First-principles data

| Compound | Symmetry | Functional | Refractive index at long wavelengths | Electronic permittivity | Refractive index at 589 nm | Birefringence at long wavelengths | Birefringence at 589 nm | Abbe number |
|---|---|---|---|---|---|---|---|---|
| LiAuBr$_2$ (lithium gold bromide) | R$\bar{3}$m, No. 166 | r2SCAN+rVV10 shifted to the HSE06 gap | 2.01 | 4.05 | 2.07 | 0.316 | 0.341 | 23 |